Simulation summary

monoclinic nickel pyrovanadate (Ni2V2O7) (C2/m) was studied in r2SCAN+U, where its elastic stiffness constant C11 equals 198 GPa, its elastic stiffness constant C12 equals 98.2 GPa, its elastic stiffness constant C13 equals 113 GPa, its elastic stiffness constant C22 equals 171 GPa, its elastic stiffness constant C23 equals 111 GPa and its elastic stiffness constant C33 equals 213 GPa.